DFT results

Crystal & Symmetry & Theory & Remark & Total magnetic moment per formula unit [μB] \\
\hline
KAg$_2$P & P4/nmm, #129 & r2SCAN+rVV10 & - & 0.00 \\
VMnIrRh & Pmmm, #47 & r2SCAN+rVV10 & doubtful & 2.13 \\
NiMn$_3$N$_4$ & I4/mmm, #139 & r²SCAN & - & 0.00 \\
Rb$_2$KNpSe$_4$ & P2/m, #10 & r2SCAN+rVV10 & - & 0.00 \\
CuMgO2 & Cmme & r2SCAN+rVV10 & - & 0.00 \\
Ag$_2$CuAsS$_4$ & I$\bar{4}$, #82 & r²SCAN & - & 0.00 \\
TlPuF4 & P4/mmm & r²SCAN & - & 0.00 \\
ScSe$_2$Te$_2$V & P-6m2 & rSCAN & another spin order may be lower & 1.11 \\
Sc$_2$MoO$_6$ & P$\bar{3}$1m, #162 & r²SCAN & - & 0.00 \\
ZnSc$_2$Se$_4$ spinel & - & r²SCAN & - & 0.00 \\
Pd4InSi & Pnma & r²SCAN & - & 0.00 \\
Mn$_2$HfTe$_4$ & C2/m, #12 & r2SCAN+rVV10 & - & 0.00 \\